{"formula": "CdAlSbTe", "sg": "Pmn21", "xc": "r²SCAN+rVV10, averaged at 300 K", "mean hole effective mass mh* [mₑ]": 0.39}